Simulation summary

According to r2SCAN+SOC, Ta5Pd [P-1] has a volume of the unit cell of 104.8 Å³ and a number of formula units Z of 1.
At the r²SCAN level, Na7Fe3O8 [C2] shows a unit cell volume (Z = 2) of 483.8 Å³.
At the PBE level, Ta2O5 [Pmmn] shows a volume of the conventional unit cell (14 atoms) of 198.4 Å³.
According to PBEsol, Ge6SiC [R3m] has a unit cell volume (hexagonal axes, 24 atoms) of 471.2 Å³.
According to LDA, In [C2/m] has a volume of the conventional unit cell of 50.19 Å³ and a number of atoms in the cell of 2.
At the LAK level, HfSiGe2 [P-4m2] shows a conventional cell volume of 104.5 Å³ and a number of formula units Z of 1.
At the r²SCAN level, Y3Ag [P4/mmm] shows a cell volume V of 116.0 Å³, a number of formula units Z of 1 and a volume per atom of 28.99 Å³.
At the r²SCAN level, Pb2MgSe3 [Immm] shows a unit cell volume of 319.4 Å³ and a number of formula units Z of 2.
According to GFN1-xTB (tight binding), SiSn [P-6m2] has a cell volume V of 109.0 Å³ and a number of atoms in the cell of 4.
At the r²SCAN level, EuSbO2I [Cmcm] shows a volume of the unit cell (Z = 4) of 437.6 Å³ and a volume per atom of 21.88 Å³.
At the r²SCAN level, Sc2Se3 [Immm] shows a unit-cell volume (10 atoms) of 245.1 Å³ and a volume per atom of 24.51 Å³.
According to MACE-MPA-0 (machine-learned potential), In3Al3P2As4 [P3m1] has a conventional cell volume of 303.1 Å³ and a number of formula units Z of 1.
According to PBEsol, orthorhombic PdSi has a volume of the conventional unit cell (8 atoms) of 116.4 Å³ and a volume per atom of 14.54 Å³.
According to MS-B86bl, Mg2ScPd2 [C2/m] has a unit cell volume of 179.1 Å³ and a number of formula units Z of 2.
According to r2SCAN+D3(BJ)-ATM, GeSnO4 [P2_1/c] has a unit cell volume of 126.9 Å³ and a number of formula units Z of 2.
At the HSE06+D3 level, AgZrIO6 [P312] shows a volume of the conventional unit cell (9 atoms) of 127.4 Å³ and a volume per atom of 14.15 Å³.
At the r²SCAN level, Sr2Pd3InGe4 [P-4m2] shows a cell volume V of 206.9 Å³ and a number of formula units Z of 1.
According to r2SCAN+D4, Mg3HgS4 [P-43m] has a cell volume V of 185.1 Å³ and a number of atoms in the cell of 8.
At the r²SCAN level, ZrZn2 [P6_3/mmc] shows a unit-cell volume (6 atoms) of 102.5 Å³.
According to r²SCAN, TiSb [Fm-3m] has a unit cell volume (8 atoms) of 174.6 Å³ and a volume per atom of 21.83 Å³.
At the SevenNet-0 (machine-learned potential) level, La2InGe [Fm-3m] shows a conventional cell volume of 468.6 Å³ and a number of atoms in the cell of 16.
At the optB86b-vdW level, LiCu5Br6 [P3m1] shows a cell volume of 267.6 Å³ and a number of formula units Z of 1.
At the r²SCAN level, FePd8 [I4/mmm] shows a cell volume V (18 atoms) of 265.1 Å³ and a volume per atom of 14.73 Å³.
According to PBEsol, NaMg2 [Cmcm] has a unit cell volume (Z = 4) of 305.4 Å³.